| compound | symmetry | system | theory | remark | result | experiment |
|---|---|---|---|---|---|---|
| Mn3Nb6O11 | P-3m1, no. 164 | - | r2SCAN+U | - | formation energy from the elements -2.5 eV atom⁻¹ | - |
| Na5Mg6Zn4Al5S20 | I-4, no. 82 | - | r2SCAN | - | formation energy from the elements -1.4 eV atom⁻¹ | - |
| SrGa2 | P6/mmm, no. 191 | - | r2SCAN | - | total magnetic moment per atom 0.0 Bohr magnetons per atom | - |
| Ti2NiAl3 | P6_3/mmc, no. 194 | - | r2SCAN | - | total magnetic moment per atom 0.4 Bohr magnetons per atom | - |
| Li6AtBr5 | C2/m, no. 12 | - | r2SCAN | - | average Bader volume per Li atom 4.0 Å³; average Bader volume per At atom 48.8 Å³; average Bader volume per Br atom 38.9 Å³ | - |
| cubic ZnS(100)/GaP(100), coincidence cell 2 | - | - | r2SCAN+rVV10 | this method missed its lab check | electron barrier from GaP into ZnS 0.44 eV | - |
| CuScSb2S5 | Cmc2_1, no. 36 | Sc_Cu defect | r2SCAN+rVV10 with HSE06 band edges | - | E(3−/0) - E_VBM 1.43 eV; E_CBM - E(3−/0) 0.15 eV | - |
| Cu3Al(021) with an Ir(110) overlayer | - | - | r2SCAN+rVV10 | - | work of separation 4.49 J m-2; shortest interatomic distance across the interface 2.40 Å; contact potential difference 0.14 eV | - |
| LaRhSn | P-62m, no. 189 | - | r2SCAN | - | interband ε_2 averaged over 800–2500 nm 22 | - |
| La2Au3Ga4Ge | P-4m2 | - | r2SCAN | - | Ge 4p partial density of states at the Fermi level per eV per Ge atom 0.20 | - |
| SnO2(100) with a Ti2AlN(0001) overlayer | - | - | r2SCAN+rVV10 | - | shortest interatomic distance across the interface 1.92 Å; potential step due to the interface dipole -1.04 eV | - |
| Y3Mg2RhPt2Zn | Amm2, no. 38 | - | r2SCAN | - | interband contribution to ε_2 at 0.5 eV 97; interband contribution to ε_2 at 0.75 eV 54; interband contribution to ε_2 at 1 eV 37; interband contribution to ε_2 at 1.25 eV 28; interband contribution to ε_2 at 1.5 eV 21; interband contribution to ε_2 at 2 eV 12 | - |
| CmH2I | R-3m | - | r2SCAN+rVV10 | - | m_e* in the ab plane 2.7 m₀; effective electron mass in the c direction 14 m₀ | - |
| NaTlRuBr6 | C2, no. 5 | - | r2SCAN+rVV10 | - | energy above hull (E_hull) 71 meV/atom; cohesive energy of the solid 2.88 eV atom⁻¹; calculated density 4.72 g cm⁻³; formation energy per atom including spin-orbit coupling -0.744 eV atom⁻¹ | - |
| Ga2Al3O8 | C2/m, no. 12 | - | r2SCAN | - | average phonon frequency 432 1/cm; Debye temperature from the mean lattice vibrational frequency 828 K; maximum phonon gap width Δω_max 11 1/cm; zero-point energy 80.3 meV/atom; heat capacity per unit mass at constant volume and 298 K 0.647 J/g·K | - |
| GaPuO4(OH)2 | P-1, no. 2 | - | r2SCAN | - | hole effective mass at 20° from [10−1] 1.4 m₀; hole effective mass at 14° from [110] 2.6 m₀; hole mass 15° off the (010) normal 4.1 m₀ | - |
| P42/mmc PtS(101) on F-43m AlAs(100) | - | - | r2SCAN+rVV10 with HSE06 band edges | - | hole barrier from PtS into AlAs 0.33 eV; electron barrier from AlAs into PtS -0.09 eV | - |
| CaBi6O4(PO4)4 | P-1, no. 2 | - | r2SCAN | - | per-axis rms displacement of Ca atoms from equilibrium at 0 K 0.055 Å; per-axis rms displacement of Bi atoms from equilibrium at 0 K 0.032 Å; per-axis rms displacement of P atoms from equilibrium at 0 K 0.041 Å; per-axis rms displacement of O atoms from equilibrium at 0 K 0.061 Å | - |
| Au2HfAl | P6_3/mmc, no. 194 | - | r2SCAN | - | number of 5d electrons per gold atom in filled states 9.5; occupied Au 5d band center relative to the Fermi level -5.94 eV; number of 5d electrons per hafnium atom in filled states 3.1; occupied Hf 5d band center relative to the Fermi level -3.00 eV; number of 3p electrons per aluminum atom in filled states 2.7; occupied Al 3p band center relative to the Fermi level -3.79 eV | - |
| Nd2O2S | P-3m1, no. 164 | - | r2SCAN | 4f levels left out | energy above hull (E_hull) 0.0 meV/atom; calculated density 6.27 g cm⁻³ | density = 6.22 g/cm³ |
| Sr16Mn8O29 | P1 | - | r2SCAN+U | - | m_e* 2.50 m₀ | - |
| LaCrCo8Si4 | I4/mcm, no. 140 | double counting: fixed, bands: pbesol, kelvin: 600 | PBEsol+DMFT at 600 K with a fixed double counting, paramagnetic | - | theoretical paramagnetic-phase band gap from dynamical mean-field theory 0.0 eV; mass enhancement m*/m from DFT+DMFT 1.68; electronic specific heat coefficient γ per formula unit from dynamical mean-field theory 78.1 mJ/(mol K²); long-time local moment from DMFT 0.74 μB; instantaneous on-site magnetic moment m_inst (DMFT) 2.08 μB | - |
| ZnAuF5 | P-1 | holes | r2SCAN + SOC | - | 900 K Seebeck coefficient when doped to 1e+18 carriers per cubic centimeter 795 μV/K; 900 K Seebeck coefficient when doped to 1e+19 carriers per cubic centimeter 596 μV/K; 900 K Seebeck coefficient when doped to 1e+20 carriers per cubic centimeter 398 μV/K; 900 K Seebeck coefficient when doped to 1e+21 carriers per cubic centimeter 200 μV/K | - |
| NaInSi2O6 pyroxene | - | - | r2SCAN | - | formation energy from the elements -2.6 eV atom⁻¹ | - |